Computed values

We ran r2SCAN meta-GGA on YbPtSi (space group Pnma) and found that its magnetic moment is 0.00 μ_B/atom.
When RhPb2 (space group Fddd) is calculated with r2SCAN meta-GGA, the magnetic moment is 0.00 μ_B/atom.
We ran r2SCAN meta-GGA on cubic Pd₃AgH (space group Pm-3m) and found that its magnetic moment is 0.00 μ_B/atom.
We ran r2SCAN meta-GGA on orthorhombic CsI₃ (cesium triiodide) (space group Pnma) and found that its magnetic moment is 0.00 μ_B/atom.
When monoclinic Na₄CoO₄ (space group P2₁/c) is calculated with r2SCAN meta-GGA, the magnetic moment is 0.00 μ_B/atom.
When shandite Ni₃Sn₂S₂ is calculated with r2SCAN+rVV10, the magnetic moment is 0.00 μ_B/atom.
When cubic CsMn₂F₆ (space group Fd-3m) is calculated with r2SCAN meta-GGA, the magnetic moment is 1.00 μ_B/atom.
We ran r2SCAN meta-GGA on tetragonal Hf₃Mn₂ (space group I4/mmm) and found that its magnetic moment is 0.00 μ_B/atom.